compound, space group, functional, remark, result
PbSe, F-43m, PBEsol+D3(BJ), -, unit cell volume 313.0 Å³; number of formula units Z 4
Th2SeI2, No. 166, rev-vdW-DF2, -, "unit-cell volume (hexagonal axes, Z = 3) 501.9 Å³"
Sc2TiAl, Fm-3m, r2SCAN, doubtful, cell volume V 328.7 Å³; number of atoms in the cell 16
MnWSiS6, No. 1, r2SCAN+rVV10, -, cell volume 329.0 Å³; number of formula units Z 2
LaGaF, No. 166, r2SCAN+rVV10, -, "unit cell volume (hexagonal axes, 18 atoms) 365.0 Å³"
velikite (Cu2HgSnS4), -, PBEsol, -, unit cell volume 334.0 Å³; number of formula units Z 2; volume per atom 20.88 Å³
ordered GaAs0.75Sb0.25, No. 160, HSE06, -, "volume of the conventional unit cell (hexagonal axes, 24 atoms) 585.4 Å³"
LaMnAsSe, No. 129, r2SCAN, -, cell volume 222.2 Å³; number of formula units Z 2
InP, No. 194, PBE, -, unit cell volume (Z = 2) 86.42 Å³
wurtzite Si0.5Ge0.5, -, r2SCAN, -, cell volume V 85.20 Å³; number of atoms in the cell 4; volume per atom 21.30 Å³
V2Mn3Fe4Si3, No. 164, r2SCAN, -, unit cell volume 129.8 Å³; number of atoms in the cell 12; volume per atom 10.82 Å³
DyCo(CN)6·4H2O, No. 63, r2SCAN+rVV10, -, unit cell volume 1206 Å³; number of formula units Z 4
Rb2BiHBr6, No. 8, r2SCAN+rVV10, -, cell volume V (Z = 2) 655.0 Å³
KMnBi, No. 129, LAK, -, cell volume (Z = 2) 198.0 Å³
BeNbOsGa, No. 216, CAM-B3LYP, -, volume of the conventional unit cell (Z = 4) 222.0 Å³
ordered Ag2S0.5Se0.5, No. 99, r2SCAN, -, conventional cell volume (6 atoms) 141.2 Å³
Zr2PdAu, P4/mmm, r2SCAN, -, unit-cell volume 75.36 Å³; number of formula units Z 1; volume per atom 18.84 Å³
AgNi8In3, No. 160, PBEsol, -, unit cell volume (hexagonal axes) 473.5 Å³; number of formula units Z 3; volume per atom 13.15 Å³
LiFeMnO4, Imma, PET-OMat-S (machine-learned potential), -, conventional cell volume 277.3 Å³; number of atoms in the cell 28; volume per atom 9.904 Å³
YPS, Pnma, r2SCAN+rVV10, -, unit cell volume 475.0 Å³; number of formula units Z 8
BaCuGe, No. 194, PBEsol, -, unit cell volume 149.8 Å³; number of atoms in the cell 6
TaVNb4N6, No. 189, PET-MAD-S 1.6 (machine-learned potential), -, unit cell volume 126.9 Å³; number of atoms in the cell 12
AlBiO4, No. 152, PBEsol, -, unit cell volume 277.6 Å³; number of atoms in the cell 18
Ga4As2O9, No. 66, r2SCAN, -, cell volume V (60 atoms) 718.2 Å³
ZrNF, No. 131, SevenNet-0 (machine-learned potential), -, unit-cell volume (Z = 2) 70.96 Å³; volume per atom 11.83 Å³
Li2BaTiO4, I-42m, LDA+U, -, unit cell volume (16 atoms) 203.7 Å³; volume per atom 12.73 Å³
LaN2, Fm-3m, PBEsol, -, conventional cell volume 190.4 Å³; number of formula units Z 4; volume per atom 15.87 Å³
Ti8TaSi15O47N, No. 1, PBEsol, -, unit cell volume 854.6 Å³; number of formula units Z 1
Cd2SbCl, No. 166, PBE, -, unit cell volume (hexagonal axes) 333.3 Å³; number of atoms in the cell 12
CaAuInGa, No. 36, r2SCAN, -, unit cell volume 346.5 Å³; number of atoms in the cell 16; volume per atom 21.65 Å³
PdNiSb, No. 216, MACE-MPA-0 (machine-learned potential), -, unit-cell volume 212.7 Å³; number of formula units Z 4; volume per atom 17.72 Å³
PbCu23GeAs7S32, No. 8, r2SCAN, -, cell volume V (128 atoms) 2385 Å³